Simulation summary

Calculations on Sc2CdS4 thiospinel with r2SCAN0 yield a volume of the unit cell (Z = 8) of 1243 Å³ and a volume per atom of 22.19 Å³.